Calculated properties

1. NbPt5Zn (space group P4/mmm): DFT-r2SCAN Nb 4d PDOS per atom integrated over occupied states 4.0, barycentre of the filled part of the Nb 4d band referenced to the Fermi energy -3.72 eV, Pt 5d PDOS per atom integrated over occupied states 9.0, barycentre of the filled part of the Pt 5d band referenced to the Fermi energy -3.39 eV, Zn 3d PDOS per atom integrated over occupied states 9.9, barycentre of the filled part of the Zn 3d band referenced to the Fermi energy -6.94 eV
2. Li4MnSi2O7 (space group Cc): r2SCAN+U Mn 3d PDOS per atom integrated over occupied states 5.2, occupied Mn 3d band center relative to the valence band maximum -1.88 eV, Si 3p PDOS per atom integrated over occupied states 0.9, occupied Si 3p band center relative to the valence band maximum -4.77 eV, O 2p PDOS per atom integrated over occupied states 5.3, occupied O 2p band center relative to the valence band maximum -3.19 eV
3. barium chromium sulfide (BaCr10S16) (space group P-1): DFT-r2SCAN Ba 5p PDOS per atom integrated over occupied states 6.0, occupied Ba 5p band center relative to the valence band maximum -12.99 eV, Cr 3d PDOS per atom integrated over occupied states 4.7, occupied Cr 3d band center relative to the valence band maximum -2.16 eV, S 3p PDOS per atom integrated over occupied states 4.7, occupied S 3p band center relative to the valence band maximum -2.94 eV
4. olivine-type magnesium thioaluminate: DFT-r2SCAN Al 3p PDOS per atom integrated over occupied states 1.6, S 3p PDOS per atom integrated over occupied states 4.9, occupied S 3p band center relative to the valence band maximum -2.05 eV
5. intermetallic HfZr4Zn3 (space group P4/mmm): DFT-r2SCAN Hf 5d PDOS per atom integrated over occupied states 3.0, barycentre of the filled part of the Hf 5d band referenced to the Fermi energy -1.38 eV, Zr 4d PDOS per atom integrated over occupied states 3.4, barycentre of the filled part of the Zr 4d band referenced to the Fermi energy -1.64 eV, Zn 3d PDOS per atom integrated over occupied states 9.9, barycentre of the filled part of the Zn 3d band referenced to the Fermi energy -7.32 eV
6. Y2Ti2O5Se2 (space group I4/mmm): DFT-r2SCAN Y 4d PDOS per atom integrated over occupied states 1.5, occupied Y 4d band center relative to the valence band maximum -3.42 eV, Ti 3d PDOS per atom integrated over occupied states 2.0, occupied Ti 3d band center relative to the valence band maximum -5.38 eV, O 2p PDOS per atom integrated over occupied states 4.9, occupied O 2p band center relative to the valence band maximum -4.61 eV
7. intermetallic PdAuSn6 (space group C2/m): DFT-r2SCAN Sn 5p PDOS per atom integrated over occupied states 2.5, barycentre of the filled part of the Sn 5p band referenced to the Fermi energy -2.73 eV
8. NbI2Br2 (space group Immm): r2SCAN+rVV10 Nb 4d PDOS per atom integrated over occupied states 3.9, I 5p PDOS per atom integrated over occupied states 5.1, occupied I 5p band center relative to the valence band maximum -2.24 eV, Br 4p PDOS per atom integrated over occupied states 5.3, occupied Br 4p band center relative to the valence band maximum -2.41 eV
9. intermetallic NiRu4Ga5 (space group P4/mmm): DFT-r2SCAN Ni 3d PDOS per atom integrated over occupied states 8.9, barycentre of the filled part of the Ni 3d band referenced to the Fermi energy -2.04 eV, Ru 4d PDOS per atom integrated over occupied states 7.5, barycentre of the filled part of the Ru 4d band referenced to the Fermi energy -2.11 eV, Ga 4s PDOS per atom integrated over occupied states 1.0, barycentre of the filled part of the Ga 4s band referenced to the Fermi energy -7.58 eV
10. zinc thorium nitride (ZnThN2) (space group R-3m): DFT-r2SCAN N 2p PDOS per atom integrated over occupied states 4.2, occupied N 2p band center relative to the valence band maximum -1.84 eV
11. sodium silver plutonium selenide (NaAgPuSe3) (space group Cmcm): r2SCAN+rVV10 Ag 4d PDOS per atom integrated over occupied states 9.7, occupied Ag 4d band center relative to the valence band maximum -4.15 eV, Pu 6d PDOS per atom integrated over occupied states 2.5, Pu 5f PDOS per atom integrated over occupied states 5.1, occupied Pu 5f band center relative to the valence band maximum -1.44 eV, Se 4p PDOS per atom integrated over occupied states 4.6
12. intermetallic BaAgAu (space group P-6m2): DFT-r2SCAN Ba 5p PDOS per atom integrated over occupied states 6.0, barycentre of the filled part of the Ba 5p band referenced to the Fermi energy -14.17 eV, Ag 4d PDOS per atom integrated over occupied states 9.9, barycentre of the filled part of the Ag 4d band referenced to the Fermi energy -4.96 eV, Au 5d PDOS per atom integrated over occupied states 9.8, barycentre of the filled part of the Au 5d band referenced to the Fermi energy -4.48 eV